Computed values

| crystal | theory | remark | energy of formation [eV/atom] |
|---|---|---|---|
| amorphous Si46Al41Y13 oxide | r2SCAN | a learned potential made the glass | -3.108 |